r2SCAN run on Ca2SnGe2 (P4/mbm) finished: unit cell volume (10 atoms) = 245.1 Å³
PET-OMAD-S (machine-learned potential) run on cubic double perovskite Ba2ScTaO6 finished: cell volume V = 551.4 Å³, number of formula units Z = 4
PBEsol run on Sc4CdPb (P-6m2) finished: volume of the conventional unit cell = 134.3 Å³, number of atoms in the cell = 6, volume per atom = 22.38 Å³
PBE run on ErMn6Sn6 (P6/mmm) finished: unit cell volume = 230.2 Å³, number of atoms in the cell = 13
LDA run on Nb2Cu (P4/nmm) finished: conventional cell volume (6 atoms) = 92.06 Å³, volume per atom = 15.34 Å³
MACE-MPA-0 (machine-learned potential) run on CaAu2 (Imma) finished: unit-cell volume (Z = 4) = 276.0 Å³
optB86b-vdW run on C15 ZrV2 finished: cell volume V (24 atoms) = 388.1 Å³
r2SCAN run on CaPtH4 (C2/c) finished: unit cell volume (Z = 4) = 256.3 Å³
vdW-DF3-opt2 run on D019 YAl3 (P63/mmc) finished: unit cell volume = 155.8 Å³, number of atoms in the cell = 8
r2SCAN run on CoSc5Nb6O24 (P-1) finished: cell volume V = 828.7 Å³, number of formula units Z = 2
LDA run on CuPt-ordered In0.5Ga0.5Sb finished: unit cell volume (hexagonal axes, 12 atoms) = 373.1 Å³
PBEsol run on PbTiO3 (Amm2) finished: cell volume V (Z = 2) = 123.5 Å³